{"compound": "Zr8Co2NiPd", "space_group": "P422", "method": "HSE", "minimum optical phonon frequency ω_min at the Γ point (imaginary modes negative) [cm⁻¹]": 51.28}
{"compound": "VNi", "space_group": "P4/mmm", "method": "HSE", "minimum optical phonon frequency ω_min at the Γ point (imaginary modes negative) [cm⁻¹]": 198.9}
{"compound": "ZrCoIrSn", "space_group": "F-43m", "method": "r²SCAN", "λ_dip (reflectance) [nm]": 620, "reflectance at the dip minimum [%]": 46}
{"compound": "Na3Pb2NbSe6", "space_group": "C2/m", "method": "r²SCAN+rVV10", "hull distance [meV/atom]": 11, "atomisation energy per atom [eV per atom]": 3.70, "calculated density [g cm⁻³]": 5.77, "ΔHf (incl. SOC) [eV per atom]": -0.948}